Simulation summary

Compound & Symmetry & Functional & Remark & Net magnetic moment per formula unit [μB] \\
\hline
SbCr$_2$AlO$_6$ & R3 & PBEsol+U & another spin order may be lower & 6.0 \\
AlCdGeAs$_3$ & Pc & r2SCAN+rVV10 & - & 0.00 \\
Mo$_6$BaTe$_3$S$_3$ & P$\bar{6}$ & r2SCAN+rVV10 & - & 0.00 \\
PbCa & P4/mmm & r2SCAN+rVV10 & - & 0.00 \\
Au$_3$RuLa$_4$ & P4/mmm & r²SCAN & - & 0.00 \\
V4Te7Se & P3m1 & r2SCAN+D3(BJ) & another spin order may be lower & 5.21 \\
TlSe-type InTlS$_2$ & I4/mcm & r2SCAN+rVV10 & - & 0.00 \\
W$_3$Nb$_6$La$_2$NaTe$_3$O$_{36}$ & P$\bar{3}$m1 & PBEsol & - & 0.00 \\
AlFeF$_6$ & R$\bar{3}$ & r2SCAN+U & - & 0.00 \\
Cs2SrEuBi2 & P-4m2 & r2SCAN+rVV10 & - & 0.00 \\
Sn$_2$Mn$_3$VC$_2$ & P3m1 & LDA & another spin order may be lower & 5.95 \\
SnTi$_{15}$O$_{32}$ & P$\bar{4}$m2 & r2SCANh & - & 0.00 \\